First-principles data

At the MACE-MPA-0+D3(BJ) (machine-learned potential) level, SbTeBr (P3m1) shows a conventional cell volume of 101.3 Å³ and a number of atoms in the cell of 3.

According to PBEsol, Ag5Au4 (I4/mmm) has a unit cell volume of 301.4 Å³, a number of formula units Z of 2 and a volume per atom of 16.74 Å³.

At the HSE06 level, TaCoAl (Imma) shows a volume of the unit cell of 163.3 Å³ and a number of formula units Z of 4.

At the HSE06 level, GePb2Si2C4Sn (P1) shows a unit cell volume of 159.8 Å³ and a number of formula units Z of 1.

At the PET-OMat-S (machine-learned potential) level, V4Mo3Ru (P4/mmm) shows a volume of the conventional unit cell (Z = 1) of 114.0 Å³.

According to r2SCAN, Al2In4P3As3 (P3m1) has a cell volume (Z = 1) of 302.3 Å³.

According to MACE-MPA-0 (machine-learned potential), W2GeSi3 (Amm2) has a unit-cell volume of 167.0 Å³ and a number of formula units Z of 2.

According to r²SCAN+D3(BJ)-ATM, yttrium pyrogermanate (P21/m) has a cell volume of 299.1 Å³, a number of formula units Z of 2 and a volume per atom of 13.60 Å³.